First-principles data

r2SCAN with spin–orbit coupling run on AlPSe₄ (P4̄2c, no. 112), p-type conduction finished: thermoelectric power at 300 K and a carrier density of 1e+18 cm⁻³ = 486 μV/K, thermoelectric power at 300 K and a carrier density of 1e+19 cm⁻³ = 291 μV/K, thermoelectric power at 300 K and a carrier density of 1e+20 cm⁻³ = 124 μV/K
HSE06 with spin–orbit coupling run on Ba₃Nb₂O₁₈P₄ (P1̄, no. 2), negative charge carriers (e⁻) (remark: The electrons are so heavy that they may hop rather than move in bands, which the calculation assumes) finished: thermoelectric power at 300 K and a carrier density of 1e+18 cm⁻³ = -758 μV/K, thermoelectric power at 300 K and a carrier density of 1e+19 cm⁻³ = -560 μV/K, thermoelectric power at 300 K and a carrier density of 1e+20 cm⁻³ = -360 μV/K, thermoelectric power at 300 K and a carrier density of 1e+21 cm⁻³ = -155 μV/K
HSE06 with spin–orbit coupling run on AlF3 (Pm-3m), holes finished: thermoelectric power at 300 K and a carrier density of 1e+18 cm⁻³ = 796 μV/K, thermoelectric power at 300 K and a carrier density of 1e+19 cm⁻³ = 598 μV/K, thermoelectric power at 300 K and a carrier density of 1e+20 cm⁻³ = 400 μV/K, thermoelectric power at 300 K and a carrier density of 1e+21 cm⁻³ = 203 μV/K
HSE06 with spin–orbit coupling run on monoclinic gallium oxide, negative charge carriers (e⁻) finished: thermoelectric power at 300 K and a carrier density of 1e+18 cm⁻³ = -328 μV/K, thermoelectric power at 300 K and a carrier density of 1e+19 cm⁻³ = -147 μV/K, thermoelectric power at 300 K and a carrier density of 1e+20 cm⁻³ = -39 μV/K